When interstitial carbon (C_i) in amorphous hafnium-oxygen (33.3 at.% Hf and 66.7 at.% O) (arithmetic mean over sites) is calculated with HSE06 hybrid DFT (remark: this method missed its lab check; a learned potential made the glass), the vertical charge transition level above the VBM, charge -3 to -2 is 2.07 eV, the E_c − E_vert(-3→-2) is 3.54 eV, the vertical charge transition level above the VBM, charge -3 to -4 is 4.86 eV, the E_c − E_vert(-3→-4) is 0.75 eV, the vertical charge transition level above the VBM, charge -4 to -3 is 2.54 eV and the E_c − E_vert(-4→-3) is 3.08 eV.

We ran r2SCAN meta-GGA on CeCdSn2 (space group P4/mmm) and found that its unscreened Drude plasma energy is 5.04 eV, its −Re(ε)/Im(ε) at a wavelength of 633 nm is 0.47, its solar absorptance of an opaque sample is 31 %, its visible light transmittance of a 10 nm film is 23 % and its mean imaginary part of the interband dielectric function from 800 to 2500 nm is 48.

When SrMgAu (space group P4/nmm) is calculated with r2SCAN meta-GGA, the NN Mg–Au separation is 2.81 Å and the NN Sr–Au separation is 3.37 Å.

We ran r2SCAN+rVV10 on Ca2LaBi5 (space group I4/mmm) and found that its occupied Bi 6p band centre relative to E_F is -2.38 eV.

We ran PET-OMat-S (machine-learned potential) on Ba5Zn3Cd3 (space group P-6m2) and found that its VRH shear modulus G is 7.04 GPa, its E_VRH is 18.79 GPa, its C11 is 27.25 GPa, its C12 is 14.55 GPa, its C13 is 12.08 GPa and its C33 is 40.34 GPa.

When interstitial O in BiInO3 (space group Pna21) (in the growth that favours it most) is calculated with r2SCAN with HSE06 band edges, the defect formation energy at the valence band maximum (q = +3) is 0.21 eV, the defect formation energy at the valence band maximum (q = 0) is 2.57 eV and the defect formation energy at the valence band maximum (q = -2) is 5.43 eV.

When a configurationally random alloy of Sr1.3Ca0.7CuO3 (space group Immm) is calculated with r2SCAN meta-GGA, the formation energy from the elements is -2.34 eV/atom.

When La2Ir3AuAs4 (space group P-4m2) is calculated with r2SCAN meta-GGA, the volume per atom is 19.4 Å³/atom.